HSE06 run on GaNbO₄ (space group C2/m) finished: softest optical mode frequency at q = 0 (negative if unstable) = 111.8 cm⁻¹
r2SCAN run on V2PdN (space group P63/mmc) finished: crystallographic density Dx = 8.01 g/cm³, energy relative to competing phases = 61 meV/atom, crystal binding energy relative to isolated atoms = 5.36 eV/atom, electronic density of states at the Fermi level N(EF) = 0.64 per eV per atom